- MoPaBaO6 (space group P-31c): r²SCAN mean spins with what they induce (Mo) 1 μB